Formula	Space group	System	Theory	Remark	Result
amorphous La61Nb39 oxide	-	-	r2SCAN+rVV10	a learned potential made the glass	300 K min. thermal conductivity (Cahill-Pohl) 0.74 W/mK; high-temperature minimum thermal conductivity (Cahill model) 0.80 W/mK; P-wave velocity VP 4.44 km/s; transverse sound velocity 2.21 km/s
MgZn7O8	Cm	-	r2SCAN meta-GGA	-	ε_inf 4.06; ε_ion 4.45; index of refraction 2.01; optical anisotropy Δn 0.015; sub-bandgap reflectance 0.113; electronic polarizability 22.8 Å³ per formula unit
PbTcO4Cl	Pmn21	-	r2SCAN meta-GGA	-	electron band mass 4.60 mₑ
Sr2Mn(BO3)2	C2/m	T = 300 K	r2SCAN+U	-	intragranular κ_lat along the a axis (grain size 100 nm) 2.6 W/mK; grain-interior phonon thermal conductivity parallel to b at 100 nm grain size 2.5 W/mK; lattice thermal conductivity κL of an individual 100 nm crystallite along the c axis 2.3 W/mK
NiIrO4	P-42_1m	-	r2SCAN+U	-	largest site-resolved magnetic moment 1.39 Bohr magnetons; net magnetization 0.19 T; abs((N_↑ − N_↓)/(N_↑ + N_↓)) at EF 27 %; min(E_non-FM) − EFM 12 meV per magnetic atom
La4Ir2I	R-3m	-	r2SCAN+rVV10	-	barrier height for layer gliding 6.67 meV Å⁻²; interlayer sliding barrier (at the harder gap if there are two) 6.67 meV Å⁻²
Ca2CoVO6	P2_1/m	-	r2SCAN+U	-	main component Vzz of the EFG tensor at Co 12.3 ×10²¹ V/m²; electric field gradient asymmetry η at the cobalt nucleus 0.02; Co quadrupolar coupling magnitude 125 MHz; highest nuclear quadrupole resonance frequency of cobalt 26.8 MHz; main component Vzz of the EFG tensor at V 3.96 ×10²¹ V/m²; electric field gradient asymmetry η at the vanadium nucleus 0.10
WVGeSi3	Amm2	-	HSE06 hybrid DFT	-	ΔHf -0.31 eV per atom
AgZn2MnS4	I-42m	-	r2SCAN meta-GGA	-	C11 78.4 GPa; C12 65.5 GPa; C13 61.8 GPa; C33 96.5 GPa; C44 27.7 GPa; C66 28.3 GPa
Li3AlN2	Ia-3	C(N) defect, Wyckoff position 24d at (0.22, 0, 0.25), chemical potential limit that minimizes the defect formation energy	r2SCAN with HSE06 band edges	-	midgap formation energy 1.84 eV
Ba2RuIrGe2	P-4m2	-	r2SCAN+rVV10	-	bulk modulus 34 GPa
RhIrPdPt	R3m	-	r2SCAN meta-GGA	-	average interband ε₂ between 800 and 2500 nm 91
Ti2GaN	R-3m	-	DFT-LDA	-	D(E) averaged from about 0.2 eV below to about 0.2 eV above EF 0.405 states/eV per atom; mean carrier speed at the Fermi energy 3.386 10⁵ m/s
ordered InGaSn0.5Ge0.5Te3	Amm2	-	r2SCAN meta-GGA	-	cell parameter a 6.049 Å; b-axis length 6.076 Å; c 18.81 Å; density 6.369 g/cm^3; average nearest-neighbor distance ⟨dNN⟩ 2.945 Å
InAsS3	Cmc2_1	-	r2SCAN + spin-orbit coupling	The undoped crystal's own electrons and holes change the coefficient by 10 μV/K or more up to 10¹⁸ per cm³ at 900 K, and the second set's often at heavier doping and lower temperature too. Those values hang on the gap, and on giving electrons and holes the same relaxation time. r2SCAN usually makes a gap too narrow. HSE06 gives these bands a gap of 1.48 eV	undoped electrical conductivity over relaxation time along the a axis at 600 K 0.00042 ×10¹⁸ per Ω m s; undoped electrical conductivity over relaxation time along the a axis at 900 K 0.030 ×10¹⁸ per Ω m s; b-axis electrical conductivity per relaxation time σ/τ of the undoped material at 600 K 5e-05 ×10¹⁸ per Ω m s; b-axis electrical conductivity per relaxation time σ/τ of the undoped material at 900 K 0.0032 ×10¹⁸ per Ω m s; c-axis electrical conductivity per relaxation time σ/τ of the undoped material at 600 K 6.7e-05 ×10¹⁸ per Ω m s; c-axis electrical conductivity per relaxation time σ/τ of the undoped material at 900 K 0.0043 ×10¹⁸ per Ω m s
Pt3Te4(0001) on SrZnO2(001)	-	-	r2SCAN+rVV10	-	minimum distance across the interface d_min 2.95 Å; interface dipole barrier 0.19 eV
TaW2Ru	Pm	-	optB86b-vdW	-	D(E) averaged from about 0.2 eV below to about 0.2 eV above EF 0.879 states/eV per atom; mean carrier speed at the Fermi energy 3.990 10⁵ m/s
BaCaRh2In4	Amm2	-	r2SCAN meta-GGA	-	wavelength of the reflectance dip 460 nm; reflectivity at the dip 46 %
TiSi(110) on LaRh2(100)	-	-	r2SCAN+rVV10	-	work of separation W_sep 3.32 J m-2; minimum distance across the interface d_min 2.23 Å; Φ(TiSi) − Φ(LaRh2) 0.211 eV
MgTiV(PO4)3	Cc	-	r2SCAN+U	-	mean Bader charge on magnesium atoms 1.80 e; mean Bader charge on titanium atoms 2.47 e; mean Bader charge on vanadium atoms 2.08 e; mean Bader charge on phosphorus atoms 3.91 e; mean Bader charge on oxygen atoms -1.51 e
YCuOTe	P4/nmm	-	r2SCAN shifted to the HSE06 gap	-	zero-frequency electronic refractive index 2.80; ε_inf 7.86; RI at 589 nm 3.08; long-wavelength Δn 0.033; Δn(589 nm) 0.072; optical absorption edge at 1 μm⁻¹ (direct transitions only) 2.77 eV
CsBe2Cl5	C2	-	r2SCAN+rVV10	-	E(VB) − E(VB−1) 0.00 eV
C19H16N2OS	P1	-	r2SCAN+rVV10	-	per-atom electron population of the occupied C(2p) states 2.8; VBM-referenced center of mass of the occupied C 2p partial DOS -5.03 eV; per-atom electron population of the occupied H(1s) states 0.7; VBM-referenced center of mass of the occupied H 1s partial DOS -6.00 eV; per-atom electron population of the occupied O(2p) states 4.7; VBM-referenced center of mass of the occupied O 2p partial DOS -3.98 eV
CsHgAl2Cl8	R-3	-	r2SCAN+rVV10	-	me* (∥ ab) 3.2 mₑ; electron effective mass along the c axis 4.5 mₑ
LaPrBr5	P2_1/m	-	r2SCAN+rVV10 shifted to the HSE06 gap	4f levels left out	calculated offset of the absorption onset above the band gap 0.18 eV; optical absorption edge at 10 μm⁻¹ (direct transitions only) 1.51 eV; α_dir(589 nm) 5.8 per μm; limiting efficiency of a 0.5-micrometre-thick solar cell based on the direct absorption spectrum 25.6 %
Y2Ir5P2	P4/mmm	-	r2SCAN meta-GGA	-	interband ε2 at 3 eV 17; interband ε2 at 5 eV 9.0
ZrTi6Sn6	P6/mmm	-	r2SCAN meta-GGA	metallic, and in good metals electrons carry most of the heat	bulk/shear modulus ratio 1.51; speed of longitudinal sound waves 5.22 km/s; transverse elastic wave velocity vt 3.10 km/s; mean acoustic wave velocity 3.43 km/s; TD 374 K; minimum lattice thermal conductivity κ_min 0.85 W/mK
BaPdSe2	Cmcm	-	r2SCAN+rVV10	-	hull distance 32 meV per atom; cohesive energy of the solid 4.37 eV per atom; density 5.94 g/cm^3
CuNi2Ti3(PO4)6	P1	-	r2SCAN+U	-	[11−1]-direction electron mass 19 mₑ
NaZn2(HPO4)(PO4)	P-1	-	r2SCAN meta-GGA	-	ωLO,max 3192 1/cm
ordered NbSe1.5S0.5	P3m1	-	r2SCAN+rVV10	-	Nb 4d projected DOS at the Fermi level (states/eV per Nb atom) 0.88; Se 4p projected DOS at the Fermi level (states/eV per Se atom) 0.088; S 3p projected DOS at the Fermi level (states/eV per S atom) 0.21
CaFeOSe	Pnma	T = 300 K	r2SCAN meta-GGA	-	frequency below which phonons contribute 50% of κL in 100 nm grains 63 1/cm; frequency below which phonons contribute 90% of κL in 100 nm grains 162 1/cm